DFT results

At the r2SCAN+rVV10 level, BaY₂O₂ in I4/mmm shows an EFG asymmetry parameter η at the O site of 0.00. At the r2SCAN+rVV10 level, Pd₃VTe₄ in P4̄3m shows an EFG asymmetry parameter η at the Te site of 0.00. According to r²SCAN, CaLu2O4 in Fd-3m has an EFG asymmetry parameter η at the O site of 0.00, a magnitude of e²qQ/h at the O site of 0.625 MHz and a highest NQR transition frequency for O of 0.188 MHz. At the r²SCAN level, BaYAu₂Ge₂ in P3̄m1 shows an EFG asymmetry parameter η at the Ge site of 0.00. According to r²SCAN, BaSr6Zn2 in C2/m has an EFG asymmetry parameter η at the Ba site of 0.23 and an EFG asymmetry parameter η at the Zn site of 0.99. At the r²SCAN level, SrCa₂PdPt₆B₂ in R3̄m shows an EFG asymmetry parameter η at the B site of 0.00. According to r²SCAN, TaFeRuIr in Pmmm has an EFG asymmetry parameter η at the Ta site of 0.12, an EFG tensor eigenvalue Vzz for Fe of 4.92 ×10²¹ V/m² and an EFG asymmetry parameter η at the Fe site of 0.27. According to r²SCAN, LaRu₂RhGa₄ in R3̄m has an EFG asymmetry parameter η at the Rh site of 0.00. According to r2SCAN+rVV10, LiInHfBr₆ in P3̄1c has an EFG asymmetry parameter η at the Hf site of 0.00, a magnitude of e²qQ/h at the Hf site of 98.9 MHz, a highest NQR transition frequency for Hf of 21.2 MHz, an EFG tensor eigenvalue Vzz for Br of 15.0 ×10²¹ V/m², an EFG asymmetry parameter η at the Br site of 0.40 and a magnitude of e²qQ/h at the Br site of 112 MHz. At the r²SCAN level, AgAuF₄ in I4/mcm shows an EFG asymmetry parameter η at the Ag site of 0.00, an EFG tensor eigenvalue Vzz for F of 21.1 ×10²¹ V/m² and an EFG asymmetry parameter η at the F site of 0.20. At the r²SCAN level, HfIrAl in Cmcm shows an EFG asymmetry parameter η at the Hf site of 0.24, an EFG tensor eigenvalue Vzz for Al of 3.33 ×10²¹ V/m² and an EFG asymmetry parameter η at the Al site of 0.43. At the r²SCAN level, Pt₈Si in I4/mmm shows an EFG asymmetry parameter η at the Si site of 0.00.